Compound	Space group	Theory	Result
monoclinic CsSbAsF₇	P2₁, No. 4	r2SCAN+D3	cell volume V (20 atoms) 378.0 Å³; volume per atom 18.90 Å³
tetragonal FrK₂NbO₄	I4̄2m, No. 121	GGA-PBEsol	cell volume V 344.2 Å³; number of atoms in the cell 16; volume per atom 21.51 Å³
TiNbGe	I4/mmm	MS2	cell volume V 200.6 Å³; number of formula units Z 4
stannite CuZn2InS4	I-42m	HSE	cell volume V 331.7 Å³; number of formula units Z 2; volume per atom 20.73 Å³
Ba3CaBi2	P4/mmm	r²SCAN	cell volume V (12 atoms) 507.7 Å³
orthorhombic Gd₂Pd₃Pb₂	Pbam, No. 55	PBE+U	cell volume V 320.5 Å³; number of atoms in the cell 14; volume per atom 22.89 Å³
trigonal Te	P3121	PBEsol+D3(BJ)	cell volume V (3 atoms) 89.74 Å³
monoclinic AgGaTeS	Cc, No. 9	r2SCAN+rVV10	cell volume V 405.4 Å³; number of formula units Z 4; volume per atom 25.34 Å³